First-principles data

[r2SCAN meta-GGA] HfAlB4 (Immm): energy above the ground-state hull = 93 meV/atom, crystal binding energy relative to isolated atoms = 6.26 eV atom⁻¹, D(E_F) = 0.17 per eV per atom, bare linear specific-heat coefficient γ_b = 2.34 mJ/(mol K²), density = 7.34 g/cm3, DFT+SOC formation energy = -0.473 eV atom⁻¹
[PBEsol+DMFT] Ti2NiAs (P21/m), (010) face, 3.6 Å film: electronic specific-heat coefficient γ = 22.216 mJ/(mol K²)
[r2SCAN meta-GGA] La2Pt3Zn5 (Ibam): energy above the ground-state hull = 36 meV/atom, crystal binding energy relative to isolated atoms = 4.00 eV atom⁻¹, D(E_F) = 0.43 per eV per atom, bare linear specific-heat coefficient γ_b = 10.1 mJ/(mol K²), density = 10.31 g/cm3, DFT+SOC formation energy = -0.759 eV atom⁻¹
[r2SCAN meta-GGA] Hf2PtAl3 (P63/mmc): energy above the ground-state hull = 8 meV/atom, crystal binding energy relative to isolated atoms = 5.69 eV atom⁻¹, D(E_F) = 0.56 per eV per atom, bare linear specific-heat coefficient γ_b = 7.92 mJ/(mol K²), density = 10.45 g/cm3, DFT+SOC formation energy = -0.824 eV atom⁻¹